Ba$_{2}$SiSe$_{2}$S$_{2}$ (No. 11), absolute temperature 300 K by r²SCAN+rVV10 -> lattice thermal conductivity within one 100 nm grain (a) 0.40 W/(m K), lattice thermal conductivity within one 100 nm grain (b) 0.50 W/(m K), lattice thermal conductivity within one 100 nm grain (c) 0.48 W/(m K)
SrSm2O4 (Fd-3m) by r²SCAN (remark: 4f levels left out) -> calculated band gap 4.1 eV
L12 Rh$_{3}$Ta by r²SCAN -> vibrational free energy (50 K) 31 meV/atom, vibrational free energy (100 K) 28 meV/atom, vibrational free energy (200 K) 10 meV/atom, vibrational free energy (298 K) -18 meV/atom, vibrational free energy (600 K) -148 meV/atom, vibrational free energy (1000 K) -381 meV/atom
TcY$_{3}$Na$_{3}$O$_{8}$ (No. 166) by r²SCAN -> field gradient Vzz (Tc) 2.20 ×10²¹ V/m², field gradient's asymmetry (Tc) 0.01, quadrupole coupling size (Tc) 6.85 MHz, highest NQR line (Tc) 1.14 MHz
CuCaNa$_{2}$Br$_{5}$ (No. 36) by HSE -> calculated least direct gap 3.64 eV, calculated band gap with spin-orbit coupling 3.63 eV
NbSe$_{2}$/ZrSe$_{2}$ monolayer contact by r²SCAN+rVV10 -> unrelaxed work of separation 0.266 J/m², spacing 3.35 Å, work function of the contact 5.80 eV, change of vacuum level on adding the sheet -0.0886 eV
Ir$_{5}$MnHf$_{6}$ (No. 71) by r²SCAN -> volume 17 Å³/atom
Ca2FeTaO6 (P21/m) by r²SCAN -> energy of formation -2.9 eV/atom
IrYPO (No. 129) by r²SCAN -> bulk modulus 133 GPa
ScTiP2 (R-3m) by r²SCAN -> mean Bader basin volume (Sc) 10.3 Å³, mean Bader basin volume (Ti) 9.8 Å³, mean Bader basin volume (P) 23.9 Å³
Zr$_{4}$CN$_{3}$ (No. 47) by HSE (remark: without LO-TO splitting) -> top optical phonon 592 cm-1
α-Ca(BH4)2 (Fddd), (011) surface, ending in B over 3 H, from the bulk band edges by HSE -> surface electron affinity 2.6 eV